## intermetallic NbAu$_4$Zn (P4/mmm)
r2SCAN results
Fermi-level DOS including spin-orbit effects: 0.46 per eV per atom

## intermetallic WFePt$_4$ (P4/mmm)
r2SCAN results
Fermi-level DOS including spin-orbit effects: 0.59 per eV per atom
E$_{coh}$ (SOC): 5.75 eV atom⁻¹

## intermetallic Hf$_3$TiRu$_4$ (Pmmm)
r2SCAN results
Fermi-level DOS including spin-orbit effects: 0.20 per eV per atom
E$_{coh}$ (SOC): 6.73 eV atom⁻¹

## NbPd6Au (P4/mmm)
r2SCAN results
Fermi-level DOS including spin-orbit effects: 0.50 per eV per atom

## intermetallic Pd$_3$Ag$_2$Au$_4$ (C2/m)
r2SCAN results
Fermi-level DOS including spin-orbit effects: 0.31 per eV per atom

## ZrSnTe (zirconium tin telluride) (P4/nmm)
r2SCAN results
Fermi-level DOS including spin-orbit effects: 0.22 per eV per atom

## Au$_2$SbTe (R$\bar{3}$m)
r2SCAN results
Fermi-level DOS including spin-orbit effects: 0.46 per eV per atom

## Bi$_2$MgNiO$_6$ (bismuth magnesium nickel oxide) (P2$_1$/c)
r2SCAN+U results
Fermi-level DOS including spin-orbit effects: 0.08 per eV per atom